First-principles data

TaZr₂C₃ [I4/mmm, tetragonal], interstitial nitrogen atom (Nᵢ) by r2SCAN => relaxation volume Ω_rel of an interstitial nitrogen atom 11.4 Å³, ΔM_tot of the cell on adding one N atom 0.00 μB